crystal  space group  method  result
CuCrO(PO₄)  #15  r2SCANh  cell volume V 342.7 Å³; number of atoms in the cell 32; volume per atom 10.71 Å³
KSc₃Zr₂S₆  #166  DFT-r2SCAN  cell volume V (hexagonal axes) 702.0 Å³; number of formula units Z 3
InAlGa₃Sb₅  #6  DFT-PBEsol  cell volume V 599.8 Å³; number of formula units Z 2
dimanganese boride  #140  MACE-MPA-0 (machine-learned potential)  cell volume V 106.3 Å³; number of formula units Z 4
HfVN₂  #187  DFT-r2SCAN  cell volume V (Z = 1) 40.28 Å³; volume per atom 10.07 Å³
Y₂Sc₂SeS₃  #6  DFT-r2SCAN  cell volume V (8 atoms) 162.8 Å³
fcc titanium  -  optB88-vdW  cell volume V 68.57 Å³; number of atoms in the cell 4; volume per atom 17.14 Å³
Cd₄SeTe₃  #156  SevenNet-l3i5+D3(BJ) (machine-learned potential)  cell volume V 266.2 Å³; number of formula units Z 1